Computed values

LaRh2As2 [I4/mmm, tetragonal] by r²SCAN -> unit cell volume (Z = 2) 191.0 Å³, volume per atom 19.10 Å³